Crystal; Symmetry; System; Theory; Remark; Result
HoMoB4; Pbam; temperature: 600 K; r2SCAN; -; "κ_L 13 W/(m·K); lattice thermal conductivity without isotope scattering 13 W/(m·K); polycrystalline lattice thermal conductivity (100 nm grain size) 6.5 W/(m·K); thermal diffusivity of the lattice 3.6 mm²/s; volumetric heat capacity at constant volume 3.49 MJ/(m³ K); C_v-weighted anharmonic phonon linewidth as % of frequency 1.0"
Cs2NaTlBr6; Fm-3m; -; HSE06; -; "calculated E_g (direct) 1.93 eV; calculated electronic band gap E_g with SOC included 1.82 eV; calculated direct band gap with SOC 1.82 eV"
CeBr2Cl2; P2/c; -; r2SCAN+rVV10; -; "energy above the hull (EAH) 92 meV per atom; cohesive energy 3.95 eV/atom; theoretical density 3.74 g/cc"
BaCaCoN2; C2/m; -; r2SCAN; -; V/N 19.1 A^3/atom
Zr4RuBi2; I4/mcm; Mössbauer hyperfine parameters of 99Ru; r2SCAN; -; "δ_IS (Ru, rel. to Ru metal) 0.28 mm/s; nuclear quadrupole coupling constant of ruthenium -0.17 mm/s; EFG tensor eigenvalue V_zz for Ru -2.18 ×10²¹ V/m²; ruthenium electric field gradient (EFG) asymmetry parameter 0.00"
CsCdInCl6; P312; -; r2SCAN+rVV10; -; "EFG tensor eigenvalue V_zz for Cs -6.63 ×10²¹ V/m²; cesium electric field gradient (EFG) asymmetry parameter 0.00; absolute value of the nuclear quadrupole coupling constant of cesium 0.550 MHz; maximum cesium nuclear quadrupole resonance (NQR) frequency 0.118 MHz; EFG tensor eigenvalue V_zz for Cd 0.89 ×10²¹ V/m²; cadmium electric field gradient (EFG) asymmetry parameter 0.00"
Nb2V3Mo6; C2/m; -; r2SCAN; -; "unscreened plasma energy of the conduction electrons 6.05 eV; minimum unscreened plasma energy over polarizations 5.23 eV; lowest plasmon excitation energy 11.06 eV; plasmonic quality factor −ε_1/ε_2 at 633 nm 0.12; fraction of incident sunlight absorbed by an opaque specimen 32 %; T_vis of a 10 nm film 15 %"
Mg3CdTe4; P-43m; Al on Mg's site; r2SCAN+rVV10 with HSE06 band edges; -; "N_unpaired (q = +1) 0.00; N_unpaired (q = 0) 1; N_unpaired (q = -1) 0.00"
Sr2Bi3; Immm; on the lattice of Ba2Bi3; PBEsol; -; lowest ω_opt(Γ) (< 0 if imaginary) 43.79 cm^-1
Si2O3F2; P321; -; G₀W₀@r2SCAN; -; calculated smallest vertical QP gap minus fundamental QP gap (G₀W₀ without e–h interaction) 0.24 eV
Cs2Mg3SiAs4; C222; -; r2SCAN; -; r2SCAN band gap without spin-orbit coupling 1.52 eV
Co3Cu4; R3m; -; PET-OMat-S (machine-learned potential); without LO-TO splitting; highest Γ-point phonon frequency 292 cm^-1